{"formula": "C₂₂H₄F₈O₂", "sg": "P1̄", "xc": "PET-MAD-S 1.6+D3(BJ) (machine-learned potential)", "lowest zone-center optical phonon frequency (negative if imaginary) [1/cm]": 35.77}
{"formula": "As₂S₂Te", "sg": "R3m", "xc": "rVV10", "lowest zone-center optical phonon frequency (negative if imaginary) [1/cm]": -63.26}
{"formula": "SrErAu₂Ga₂", "sg": "P3̄m1", "xc": "MACE-MPA-0 (machine-learned potential)", "lowest zone-center optical phonon frequency (negative if imaginary) [1/cm]": 56.79}
{"formula": "Fe3CoSn8", "sg": "P422", "xc": "MACE-MPA-0 (machine-learned potential)", "lowest zone-center optical phonon frequency (negative if imaginary) [1/cm]": 74.12}
{"formula": "Na₂ZnO₂", "sg": "Ibam", "xc": "GGA-PBEsol", "lowest zone-center optical phonon frequency (negative if imaginary) [1/cm]": -73.68, "mean electronic dielectric constant ε∞": 3.629, "direction-averaged n(0)": 1.905}
{"formula": "Y₂PdSn₃", "sg": "Cm", "xc": "MACE-MPA-0 (machine-learned potential)", "lowest zone-center optical phonon frequency (negative if imaginary) [1/cm]": 47.36}
{"formula": "ordered Zn₀.₂₅Cd₀.₇₅Te", "sg": "Pmm2", "xc": "GGA-PBEsol", "lowest zone-center optical phonon frequency (negative if imaginary) [1/cm]": 32.37}
{"formula": "Pt4PdCo7", "sg": "P-1", "xc": "EAM (force field)", "lowest zone-center optical phonon frequency (negative if imaginary) [1/cm]": 76.74}
{"formula": "LaCu2Zn2", "sg": "I4/mmm", "case": "+1% biaxial strain in the (110) plane", "xc": "r²SCAN", "lowest zone-center optical phonon frequency (negative if imaginary) [1/cm]": 87.83}
{"formula": "SrScNiAs₂", "sg": "I4̄m2", "xc": "HSE", "lowest zone-center optical phonon frequency (negative if imaginary) [1/cm]": 84.78}
{"formula": "Ta3NbAsN3", "sg": "Cm", "xc": "PET-OMAD-S (machine-learned potential)", "lowest zone-center optical phonon frequency (negative if imaginary) [1/cm]": 112.1}
{"formula": "BaAgO4", "sg": "P-1", "xc": "GGA-PBEsol", "remark": "doubtful: it relaxed to a cell whose proportions differ from the given one's by over 8%", "lowest zone-center optical phonon frequency (negative if imaginary) [1/cm]": 64.01}
{"formula": "Hf2Zr2C", "sg": "P4/mmm", "xc": "SevenNet-0 (machine-learned potential)", "lowest zone-center optical phonon frequency (negative if imaginary) [1/cm]": 64.03}
{"formula": "silicon(II) sulfide", "sg": "Cmc2₁", "case": "+3% equibiaxial strain in (010)", "xc": "DFT-LDA", "remark": "doubtful: the cell's symmetry or starting geometry may have kept it from a lower structure", "lowest zone-center optical phonon frequency (negative if imaginary) [1/cm]": -45.34}
{"formula": "Na₂CaSiSe₄", "sg": "I4̄2m", "xc": "GGA-PBEsol", "lowest zone-center optical phonon frequency (negative if imaginary) [1/cm]": 67.74, "mean electronic dielectric constant ε∞": 5.915, "direction-averaged n(0)": 2.432, "refractive index difference ne − no": 0.057}
{"formula": "Ga₂GeTe", "sg": "I4̄2d", "case": "+3% equibiaxial strain in (001)", "xc": "DFT-LDA", "lowest zone-center optical phonon frequency (negative if imaginary) [1/cm]": 57.10}